Computed values

compound; symmetry; system; theory; paramagnetic DFT+DMFT gap [eV]; maximum persistent local magnetic moment along one axis in the paramagnetic state (DMFT) [μ_B]; largest equal-time local moment along one axis in DMFT [μ_B]
In2CrO5; Pnma, no. 62; double counting: following, bands: r2scan, kelvin: 600; r²SCAN+DMFT at 600 K, paramagnetic; 0.0; 1.87; 2.30